{"formula": "ScVTe2O8", "sg": "P21/c", "xc": "a photodiode's simulation (drift-diffusion, with HSE06's gap and AMSET on r2SCAN's bands)", "PD bandwidth [GHz]": 0.27, "bandwidth-efficiency product (BEP) [GHz]": 0.27, "saturation photocurrent density [A/cm²]": 40.8, "quantum efficiency η at λ = 193 nm [%]": 100}
{"formula": "BaCaTe4", "sg": "P4/nbm", "xc": "a photodiode's simulation (drift-diffusion, with HSE06's gap and AMSET on r2SCAN's bands)", "PD bandwidth [GHz]": 1.85, "bandwidth-efficiency product (BEP) [GHz]": 1.85, "saturation photocurrent density [A/cm²]": 82.9, "quantum efficiency η at λ = 248 nm [%]": 100}
{"formula": "CdBiSe2Br", "sg": "Pnma, orthorhombic", "xc": "a photodiode's simulation (drift-diffusion, with HSE06's gap and AMSET on r2SCAN's bands)", "PD bandwidth [GHz]": 1.19, "bandwidth-efficiency product (BEP) [GHz]": 1.19, "saturation photocurrent density [A/cm²]": 173.4, "quantum efficiency η at λ = 355 nm [%]": 100}